{"compound": "copper-doped ZnTe with a dopant concentration of 10^17 cm⁻³, grown at 400 °C and anion share 1", "method": "VASP (PBEsol)", "remark": "an upper limit", "log10 of the compensating charge per cm³": 12}
{"compound": "niobium-doped WS2 with a dopant concentration of 10^20.3 cm⁻³, grown at 1100 °C and anion share 1", "method": "Our DFT code (r2SCAN)", "remark": "an upper limit", "log10 of the compensating charge per cm³": 12}
{"compound": "(P, O)-codoped WS2 (10^19.3 and 10^16.6 cm⁻³, respectively) grown at 1100 °C with anion share 0.55 under a hydrogen partial pressure of 10^−4 bar and post-annealed at 600 °C", "method": "Our DFT code (r2SCAN)", "remark": "hydrogen from H2 or its compound with the anion, whichever gives it the lower chemical potential; an upper limit", "log10 of the compensating charge per cm³": 12}
{"compound": "gallium-doped silicon grown at 800 °C with a dopant concentration of 10^17.3 cm⁻³", "method": "VASP (PBEsol)", "remark": "an upper limit", "log10 of the compensating charge per cm³": 12}
{"compound": "CuGaS2 containing 10^18.6 Na atoms/cm³, grown at 550 °C, anion richness 1 (0 = anion-poor, 1 = anion-rich) and copper share 1", "method": "VASP (PBEsol)", "log10 of the compensating charge per cm³": 15.69, "supersaturation [eV]": 0.0293}
{"compound": "SnS, doped with 10^18.75 cm⁻³ Tl, grown at 300 °C with anion share 1", "method": "VASP (PBEsol with hybrid band edges)", "remark": "an upper limit", "log10 of the compensating charge per cm³": 12}
{"compound": "GaAs, doped with 10^17 cm⁻³ Zn, grown at 550 °C with anion share 0.3", "method": "Our DFT code (r2SCAN)", "remark": "an upper limit", "log10 of the compensating charge per cm³": 12}